Crystal	Symmetry	System	Theory	Remark	Result
Ca2LuNbO6	P21/c	holes	r²SCAN + SOC	-	(PF/τ)_max (300 K) 13 ×10¹⁰ W/(m K² s); (PF/τ)_max (600 K) 16 ×10¹⁰ W/(m K² s); (PF/τ)_max (900 K) 15 ×10¹⁰ W/(m K² s)
orthorhombic SiSe2	Ibam	electrons	HSE06 + SOC	-	(PF/τ)_max (300 K) 3.9 ×10¹⁰ W/(m K² s); (PF/τ)_max (600 K) 11 ×10¹⁰ W/(m K² s); (PF/τ)_max (900 K) 23 ×10¹⁰ W/(m K² s)
BiMgO3	Pnma	electrons	HSE06 + SOC	-	(PF/τ)_max (300 K) 10 ×10¹⁰ W/(m K² s); (PF/τ)_max (600 K) 7.0 ×10¹⁰ W/(m K² s); (PF/τ)_max (900 K) 1.5 ×10¹⁰ W/(m K² s)
gamma-magnesium orthosilicate	-	hole transport	r²SCAN + SOC	-	(PF/τ)_max (300 K) 40 ×10¹⁰ W/(m K² s); (PF/τ)_max (600 K) 50 ×10¹⁰ W/(m K² s); (PF/τ)_max (900 K) 53 ×10¹⁰ W/(m K² s)
tin disulfide	R-3m	conduction-band electrons	r²SCAN + SOC	-	(PF/τ)_max (300 K) 15 ×10¹⁰ W/(m K² s); (PF/τ)_max (600 K) 32 ×10¹⁰ W/(m K² s); (PF/τ)_max (900 K) 52 ×10¹⁰ W/(m K² s)
langasite-type CTGS	-	conduction-band electrons	r²SCAN + SOC	-	(PF/τ)_max (300 K) 5.6 ×10¹⁰ W/(m K² s); (PF/τ)_max (600 K) 13 ×10¹⁰ W/(m K² s); (PF/τ)_max (900 K) 17 ×10¹⁰ W/(m K² s)
GeOF$_2$	Pnna	hole transport	HSE06 + SOC	The holes are so heavy that they may hop rather than move in bands, which the calculation assumes	(PF/τ)_max (300 K) 19 ×10¹⁰ W/(m K² s); (PF/τ)_max (600 K) 20 ×10¹⁰ W/(m K² s); (PF/τ)_max (900 K) 20 ×10¹⁰ W/(m K² s)
Sb$_2$TeS$_2$	R3m	conduction-band electrons	r²SCAN + SOC	The undoped crystal's own electrons and holes change the coefficient by 10 μV/K or more up to 10¹⁸ per cm³ at 600 K and up to 10¹⁹ at 900 K, and the second set's often at heavier doping and lower temperature too. Those values, of which some even have their sign reversed, hang on the gap, and on giving electrons and holes the same relaxation time. r2SCAN usually makes a gap too narrow. HSE06 gives these bands a gap of 0.70 eV	(PF/τ)_max (300 K) 7.2 ×10¹⁰ W/(m K² s); (PF/τ)_max (600 K) 27 ×10¹⁰ W/(m K² s); (PF/τ)_max (900 K) 49 ×10¹⁰ W/(m K² s)
tin(II) telluride	Pnma	conduction-band electrons	r²SCAN + SOC	The undoped crystal's own electrons and holes change the coefficient by 10 μV/K or more up to 10¹⁸ per cm³ at 300 K, up to 10¹⁹ at 600 K and up to 10¹⁹ at 900 K, and the second set's often at heavier doping and lower temperature too. Those values hang on the gap, and on giving electrons and holes the same relaxation time. r2SCAN usually makes a gap too narrow. HSE06 gives these bands a gap of 0.37 eV	(PF/τ)_max (600 K) 32 ×10¹⁰ W/(m K² s); (PF/τ)_max (900 K) 57 ×10¹⁰ W/(m K² s)
Sn2SiF8	C2/m	holes	r²SCAN + SOC	-	(PF/τ)_max (300 K) 18 ×10¹⁰ W/(m K² s); (PF/τ)_max (600 K) 21 ×10¹⁰ W/(m K² s); (PF/τ)_max (900 K) 19 ×10¹⁰ W/(m K² s)
KCuZrSe$_3$	Cmcm	hole transport	HSE06 + SOC	-	(PF/τ)_max (300 K) 6.4 ×10¹⁰ W/(m K² s); (PF/τ)_max (600 K) 14 ×10¹⁰ W/(m K² s); (PF/τ)_max (900 K) 22 ×10¹⁰ W/(m K² s)
AgCu2NbSe4	P-42m	electrons	HSE06 + SOC	-	(PF/τ)_max (300 K) 11 ×10¹⁰ W/(m K² s); (PF/τ)_max (600 K) 26 ×10¹⁰ W/(m K² s); (PF/τ)_max (900 K) 35 ×10¹⁰ W/(m K² s)
CaBi$_2$F$_{12}$	P-1	hole transport	r²SCAN + SOC	The holes are so heavy that they may hop rather than move in bands, which the calculation assumes	(PF/τ)_max (300 K) 5.0 ×10¹⁰ W/(m K² s)
MgAgAs-type TmAuSn	-	conduction-band electrons	r²SCAN + SOC	The undoped crystal's own electrons and holes change the coefficient by 10 μV/K or more up to 10²⁰ per cm³ at 300 K, up to 10²⁰ at 600 K and up to 10²⁰ at 900 K, and the second set's often at heavier doping and lower temperature too. Those values hang on the overlap, and on giving electrons and holes the same relaxation time. r2SCAN can close a real gap. In the DFT code and without spin-orbit coupling, HSE06 gives these bands a gap of 0.19 eV	highest power factor normalised by the relaxation time at 600 K with a Seebeck coefficient of magnitude no less than 100 microvolts per K 32 ×10¹⁰ W/(m K² s); highest power factor normalised by the relaxation time at 900 K with a Seebeck coefficient of magnitude no less than 100 microvolts per K 56 ×10¹⁰ W/(m K² s)
Ca$_5$SeS$_4$	C2/m	hole transport	HSE06 + SOC	-	(PF/τ)_max (300 K) 5.4 ×10¹⁰ W/(m K² s); (PF/τ)_max (600 K) 18 ×10¹⁰ W/(m K² s); (PF/τ)_max (900 K) 32 ×10¹⁰ W/(m K² s)
PbV2O6	C2/m	electrons	HSE06 + SOC	The electrons are so heavy that they may hop rather than move in bands, which the calculation assumes	(PF/τ)_max (300 K) 12 ×10¹⁰ W/(m K² s); (PF/τ)_max (600 K) 16 ×10¹⁰ W/(m K² s); (PF/τ)_max (900 K) 16 ×10¹⁰ W/(m K² s)
RuBi$_4$I$_2$	I4/m	hole transport	r²SCAN + SOC	The undoped crystal's own electrons and holes change the coefficient by 10 μV/K or more up to 10¹⁹ per cm³ at 600 K and up to 10²⁰ at 900 K, and the second set's often at heavier doping and lower temperature too. Those values, of which some even have their sign reversed, hang on the gap, and on giving electrons and holes the same relaxation time. r2SCAN usually makes a gap too narrow. HSE06 gives these bands a gap of 0.83 eV	(PF/τ)_max (300 K) 11 ×10¹⁰ W/(m K² s); (PF/τ)_max (600 K) 12 ×10¹⁰ W/(m K² s); (PF/τ)_max (900 K) 14 ×10¹⁰ W/(m K² s)
ZnPdPt$_2$O$_6$	Cmmm	hole transport	HSE06 + SOC	-	(PF/τ)_max (300 K) 20 ×10¹⁰ W/(m K² s); (PF/τ)_max (600 K) 36 ×10¹⁰ W/(m K² s); (PF/τ)_max (900 K) 46 ×10¹⁰ W/(m K² s)
Mg$_2$CdTe$_3$	Cc	hole transport	r²SCAN + SOC	-	(PF/τ)_max (300 K) 7.6 ×10¹⁰ W/(m K² s); (PF/τ)_max (600 K) 21 ×10¹⁰ W/(m K² s); (PF/τ)_max (900 K) 33 ×10¹⁰ W/(m K² s)
Cs$_4$KLiGa$_2$F$_{12}$	R-3m	hole transport	r²SCAN + SOC	The holes are so heavy that they may hop rather than move in bands, which the calculation assumes	(PF/τ)_max (300 K) 2.3 ×10¹⁰ W/(m K² s); (PF/τ)_max (600 K) 2.5 ×10¹⁰ W/(m K² s); (PF/τ)_max (900 K) 2.3 ×10¹⁰ W/(m K² s)
SnNb$_3$S$_6$	P6$_3$/mcm	hole transport	HSE06 + SOC	-	(PF/τ)_max (300 K) 1.3 ×10¹⁰ W/(m K² s); (PF/τ)_max (600 K) 5.4 ×10¹⁰ W/(m K² s); (PF/τ)_max (900 K) 12 ×10¹⁰ W/(m K² s)
PdBr2	C2/c	holes	r²SCAN + SOC	The undoped crystal's own electrons and holes change the coefficient by 10 μV/K or more up to 10¹⁸ per cm³ at 600 K and up to 10¹⁹ at 900 K, and the second set's often at heavier doping and lower temperature too. Those values, of which some even have their sign reversed, hang on the gap, and on giving electrons and holes the same relaxation time. r2SCAN usually makes a gap too narrow. HSE06 gives these bands a gap of 1.84 eV	highest power factor normalised by the relaxation time at room temperature with a Seebeck coefficient of magnitude no less than 100 microvolts per K 8.9 ×10¹⁰ W/(m K² s)
SrCaMgSbP	Cmc2$_1$	conduction-band electrons	r²SCAN + SOC	-	highest power factor normalised by the relaxation time at 600 K with a Seebeck coefficient of magnitude no less than 100 microvolts per K 11 ×10¹⁰ W/(m K² s)
PbAs$_2$O$_6$	P-31m	hole transport	r²SCAN + SOC	-	(PF/τ)_max (300 K) 7.3 ×10¹⁰ W/(m K² s); (PF/τ)_max (600 K) 27 ×10¹⁰ W/(m K² s); (PF/τ)_max (900 K) 54 ×10¹⁰ W/(m K² s)
Sr$_4$GaTaO$_8$	Cmmm	hole transport	r²SCAN + SOC	-	(PF/τ)_max (300 K) 13 ×10¹⁰ W/(m K² s); (PF/τ)_max (600 K) 26 ×10¹⁰ W/(m K² s); (PF/τ)_max (900 K) 32 ×10¹⁰ W/(m K² s)
Ag$_3$CuS$_2$	I4$_1$/a	hole transport	HSE06 + SOC	-	(PF/τ)_max (300 K) 32 ×10¹⁰ W/(m K² s); (PF/τ)_max (600 K) 43 ×10¹⁰ W/(m K² s); (PF/τ)_max (900 K) 50 ×10¹⁰ W/(m K² s)
Sr$_6$Si$_2$NF	Fm-3m	conduction-band electrons	HSE06 + SOC	-	highest power factor normalised by the relaxation time at 900 K with a Seebeck coefficient of magnitude no less than 100 microvolts per K 20 ×10¹⁰ W/(m K² s)
Sr$_2$ZnP$_2$	Cmc2$_1$	conduction-band electrons	HSE06 + SOC	-	(PF/τ)_max (300 K) 6.3 ×10¹⁰ W/(m K² s); (PF/τ)_max (600 K) 18 ×10¹⁰ W/(m K² s); (PF/τ)_max (900 K) 33 ×10¹⁰ W/(m K² s)
BiTaO4	Pnc2	holes	r²SCAN + SOC	-	(PF/τ)_max (300 K) 17 ×10¹⁰ W/(m K² s); (PF/τ)_max (600 K) 28 ×10¹⁰ W/(m K² s); (PF/τ)_max (900 K) 31 ×10¹⁰ W/(m K² s)
lithium hexahydroxostannate	P2$_1$/c	hole transport	HSE06 + SOC	The holes are so heavy that they may hop rather than move in bands, which the calculation assumes	(PF/τ)_max (300 K) 7.7 ×10¹⁰ W/(m K² s); (PF/τ)_max (600 K) 10 ×10¹⁰ W/(m K² s); (PF/τ)_max (900 K) 11 ×10¹⁰ W/(m K² s)
InS	P63/mmc	electrons	HSE06 + SOC	-	highest power factor normalised by the relaxation time at room temperature with a Seebeck coefficient of magnitude no less than 100 microvolts per K 1.7 ×10¹⁰ W/(m K² s); highest power factor normalised by the relaxation time at 600 K with a Seebeck coefficient of magnitude no less than 100 microvolts per K 4.9 ×10¹⁰ W/(m K² s)
kesterite-type copper magnesium tin selenide	-	hole transport	r²SCAN + SOC	The undoped crystal's own electrons and holes change the coefficient by 10 μV/K or more up to 10¹⁸ per cm³ at 300 K, up to 10¹⁹ at 600 K and up to 10²⁰ at 900 K, and the second set's often at heavier doping and lower temperature too. Those values, of which some even have their sign reversed, hang on the gap, and on giving electrons and holes the same relaxation time. r2SCAN usually makes a gap too narrow. HSE06 gives these bands a gap of 0.93 eV	highest power factor normalised by the relaxation time at room temperature with a Seebeck coefficient of magnitude no less than 100 microvolts per K 16 ×10¹⁰ W/(m K² s)